{"formula": "Ag1 Au1 Pd6", "sg": "C2/m", "xc": "r2SCAN", "formation energy [eV per atom]": -0.04}
{"formula": "Al3 Ga1 Sr2 Zn4", "sg": "P-4m2", "xc": "r2SCAN", "formation energy [eV per atom]": -0.30}
{"formula": "Ba1 Ge2 In1", "sg": "Pnma", "xc": "r2SCAN", "formation energy [eV per atom]": -0.41}
{"formula": "Au4 Hf1 Mg1 Zn2", "sg": "P4/mmm", "xc": "HSE06", "remark": "doubtful: it includes the strain energy of another functional's geometry", "formation energy [eV per atom]": -0.42}
{"formula": "LiTlTe", "sg": "P4/nmm", "xc": "HSE06+D3", "formation energy [eV per atom]": -0.72}
{"formula": "Al2 Cu2 S3 Te1", "sg": "C2", "xc": "r²SCAN+rVV10", "formation energy [eV per atom]": -0.79}
{"formula": "Ba1 Pd2 Sr1", "sg": "Amm2", "xc": "r2SCAN", "formation energy [eV per atom]": -0.59}
{"formula": "Al1 Ga1 N2", "sg": "Pmm2", "xc": "r2SCAN", "formation energy [eV per atom]": -1.13}
{"formula": "Ag2 Ni1 Se4 V1", "sg": "P-42m", "xc": "r²SCAN+rVV10", "formation energy [eV per atom]": -0.40}
{"formula": "Al5 Co4 Fe1", "sg": "P4/mmm", "xc": "r2SCAN", "formation energy [eV per atom]": -0.47}
{"formula": "KCdCO3H", "sg": "P-6m2", "xc": "r2SCAN", "formation energy [eV per atom]": -1.33}
{"formula": "C3 Nb1 Ti2 W3", "sg": "P3m1", "xc": "r²SCAN-L", "remark": "doubtful: it includes the strain energy of another functional's geometry", "formation energy [eV per atom]": -0.41}
{"formula": "Au1 Cu3 Li4", "sg": "Pmm2", "xc": "LDA", "formation energy [eV per atom]": -0.04}
{"formula": "Al2 Co2 Ge1", "sg": "P-3m1", "xc": "r2SCAN", "formation energy [eV per atom]": -0.31}
{"formula": "Ca4RuSn", "sg": "C2/c", "xc": "r2SCAN", "formation energy [eV per atom]": -0.29}
{"formula": "Mn2 S1 Se2", "case": "isolated sheet", "xc": "SOGGA", "remark": "doubtful: it includes the strain energy of another functional's geometry", "formation energy [eV per atom]": -0.37}
{"formula": "NbMnPt6", "sg": "P4/mmm", "xc": "r2SCAN", "formation energy [eV per atom]": -0.65}
{"formula": "I2 Na2 Rb2 S1", "sg": "I4/mmm", "xc": "r²SCAN+rVV10", "formation energy [eV per atom]": -1.45}
{"formula": "Mg1 O16 Ti3 V5", "sg": "P1", "xc": "r²SCAN+U", "formation energy [eV per atom]": -2.75}
{"formula": "Cs1 F3 Na1 Rb1", "sg": "P21/m", "xc": "r2SCAN", "formation energy [eV per atom]": -2.86}
{"formula": "Cr1 Ir2 Ru1", "sg": "P4/mmm", "xc": "r2SCAN", "formation energy [eV per atom]": -0.17}
{"formula": "Au7 Ge1", "sg": "Fm-3m", "xc": "rSCAN", "formation energy [eV per atom]": 0.08}
{"formula": "C1 Hf2 Zr2", "sg": "P4/mmm", "xc": "r2SCAN", "formation energy [eV per atom]": -0.32}
{"formula": "Ba2CaAu", "sg": "Pmmn", "xc": "PBEsol", "formation energy [eV per atom]": -0.34}